InAlAsBi (P222$_1$, no. 17)
functional: DFT (PBEsol)
calculated band gap: 0.0 eV

Sn$_2$InGeTe$_4$ (P2/m, no. 10)
functional: r²SCAN+rVV10
resistivity times mean free path along worst axis: 28.0 ×10⁻¹⁶ Ω m²

AuLaSe$_2$ (Pbcm, no. 57), (1 0 0) surface, half a layer of Au termination above Se
functional: r²SCAN+rVV10
calculated gap at face: 1.35 eV

Pd$_3$K$_3$As$_2$ (R$\bar{3}$m, no. 166)
functional: r²SCAN+rVV10
electrons per atom (filled shells, K 3p): 6.0
band centre from the Fermi level (filled shells, K 3p): -14.31 eV
electrons per atom (filled shells, Pd 4d): 9.3
band centre from the Fermi level (filled shells, Pd 4d): -2.46 eV
electrons per atom (filled shells, As 4s): 1.7
band centre from the Fermi level (filled shells, As 4s): -10.47 eV

Pb(001)/Al$_2$O$_3$(01$\bar{1}$2) (corundum structure) stack
functional: r²SCAN+rVV10
remark: this method failed a lab check: a work of adhesion's change between two substrates
work of separation: 0.47 J/m²
work of adhesion (at most twice the metal's surface energy): 0.47 J/m²
contact angle: 90 degrees
experimental value: Pb on Al2O3 (α): work of adhesion = 0.19 J/m² ((0001) face, liquid metal, in Ar + H2, sessile drop contact angle)

Pd$_3$Nb$_4$Se$_{12}$ (C2/m, no. 12)
functional: r²SCAN+rVV10
resistivity times mean free path along worst axis: 450 ×10⁻¹⁶ Ω m²

MgSn4N5 (Immm)
functional: hybrid DFT (HSE06)
formation energy: 0.4 eV/atom

ZnMgBaP$_2$ (Pnma, no. 62), (1 0 1) surface
functional: DFT (r2SCAN)
remark: may be polar
surface energy: 0.8 J/m2

V$_4$ZnCu$_3$O$_{14}$ (P1, no. 1)
functional: r²SCANh
volume: 13 Å³/atom

stannite SnCdAg$_2$S$_4$, Sb$_{\mathrm{Sn}}$
functional: r²SCAN+rVV10 with HSE06 band edges
zero phonon line (hole capture at charge 0): 0.94 eV
relaxation energy (hole capture at charge 0): 0.32 eV
mean phonon energy (hole capture at charge 0): 32 meV
lower bound on the Huang Rhys factor (hole capture at charge 0): 10.1
classical barrier to nonradiative capture (hole capture at charge 0): 0.30 eV
emission peak if radiative (hole capture at charge 0): 0.62 eV

Ba2AuZn3Al4 (P-4m2)
functional: DFT (r2SCAN)
interband ε2 (3 eV): 12
interband ε2 (5 eV): 5.3

Ga$_4$CdSb$_4$Se (R3m, no. 160), conduction electrons
functional: r²SCAN+SOC
remark: The undoped crystal's own electrons and holes change the coefficient by 10 μV/K or more up to 10¹⁸ per cm³ at 600 K and up to 10¹⁸ at 900 K, and the second set's often at heavier doping and lower temperature too. Those values hang on the gap, and on giving electrons and holes the same relaxation time. r2SCAN usually makes a gap too narrow. HSE06 gives these bands a gap of 0.60 eV
highest power factor over relaxation time (with a coefficient of at least 100 microvolt per K, 300 K): 0.62 ×10¹⁰ W/(m K² s)
highest power factor over relaxation time (with a coefficient of at least 100 microvolt per K, 600 K): 30 ×10¹⁰ W/(m K² s)